First-principles data

Q: What does HSE06 give for a barium-for-indium substitution (Ba_In) in rhombohedral ZnInGaO4 (space group R3m, rhombohedral) (remark: further charges may be stable)?
A: The zero phonon line (electron capture at charge 0) is 2.50 eV, the relaxation energy (electron capture at charge 0) is 0.84 eV, the mean phonon energy (electron capture at charge 0) is 45 meV, the lower bound on the Huang Rhys factor (electron capture at charge 0) is 18.9, the classical barrier to nonradiative capture (electron capture at charge 0) is 0.81 eV and the emission peak if radiative (electron capture at charge 0) is 1.65 eV.

Q: What does r²SCAN give for iron-nickel-boron metallic glass (81 at.% Fe, 7 at.% Ni and 12 at.% B) (remark: a learned potential made the glass)?
A: The harmonic heat capacity (100 K) is 0.237 J/(g K), the harmonic heat capacity (150 K) is 0.332 J/(g K), the harmonic heat capacity (200 K) is 0.385 J/(g K), the harmonic heat capacity (250 K) is 0.417 J/(g K), the harmonic heat capacity (300 K) is 0.437 J/(g K) and the harmonic heat capacity (400 K) is 0.459 J/(g K).

Q: What does r²SCAN give for monoclinic ZnSnGe2O6 (space group C2/c, monoclinic)?
A: The field gradient Vzz (Ge) is -6.40 ×10²¹ V/m², the field gradient's asymmetry (Ge) is 0.76, the quadrupole coupling size (Ge) is 30.3 MHz and the highest NQR line (Ge) is 4.81 MHz.

Task: estimate the r2SCAN with spin–orbit coupling result for tetragonal AgCuZnSnTe4 (space group I-4, tetragonal) (remark: The undoped crystal's own electrons and holes change the coefficient by 10 μV/K or more up to 10²⁰ per cm³ at 300 K, up to 10²⁰ at 600 K and up to 10²⁰ at 900 K, and the second set's often at heavier doping and lower temperature too. Those values, of which some even have their sign reversed, hang on the overlap, and on giving electrons and holes the same relaxation time. r2SCAN can close a real gap. HSE06 gives these bands a gap of 0.24 eV).
Answer: undoped conductivity over relaxation time (300 K) 5.3 ×10¹⁸ per Ω m s, undoped conductivity over relaxation time (600 K) 7.5 ×10¹⁸ per Ω m s and undoped conductivity over relaxation time (900 K) 11 ×10¹⁸ per Ω m s

Q: What does r²SCAN give for tetragonal RbKSc2Sb2O (space group I4mm, tetragonal)?
A: The volume is 27.4 Å³ per atom.

Q: What does r²SCAN give for monoclinic TaNbIr2Ge2 (space group Pm, monoclinic)?
A: The gap slope with pressure is -3.0 meV/GPa, the computed gap slope with log volume is 0.63 eV, the computed least direct gap slope with log volume is 0.62 eV and the hydrostatic bulk modulus is 211 GPa.

Q: What does r2SCAN with spin–orbit coupling give for electrons in SrBiS2F (space group P4/nmm) (remark: The undoped crystal's own electrons and holes change the coefficient by 10 μV/K or more up to 10¹⁸ per cm³ at 600 K and up to 10¹⁹ at 900 K, and the second set's often at heavier doping and lower temperature too. Those values hang on the gap, and on giving electrons and holes the same relaxation time. r2SCAN usually makes a gap too narrow. HSE06 gives these bands a gap of 0.70 eV)?
A: The highest power factor over relaxation time (300 K) is 14 ×10¹⁰ W/(m K² s), the highest power factor over relaxation time (600 K) is 27 ×10¹⁰ W/(m K² s) and the highest power factor over relaxation time (900 K) is 39 ×10¹⁰ W/(m K² s).

Q: What does r²SCAN give for Sc6RhAl5 (space group Cmmm)?
A: The field gradient Vzz (Rh) is -2.68 ×10²¹ V/m² and the field gradient's asymmetry (Rh) is 0.17.

Task: estimate the RPBE result for the (100) facet of monoclinic Pd5B (space group P21/c, monoclinic).
Answer: work function 4.58 eV

Q: What does LDA give for the (021) facet of orthorhombic Ca2InN (space group Cmcm, orthorhombic)?
A: The work function is 2.79 eV.

Task: estimate the r2SCAN+rVV10 shifted to the HSE06 gap result for monoclinic ReBr2Cl2 (space group C2/m, monoclinic).
Answer: refractive index at 589 nm (nearly perpendicular to the bc plane) 2.52, refractive index at 589 nm (at 4° from c) 2.71 and refractive index at 589 nm (along b) 3.01

Task: estimate the r2SCAN+U result for Ni3Sb4O6F6 (space group I-43m).
Answer: shear modulus 37 GPa and Young's modulus 96 GPa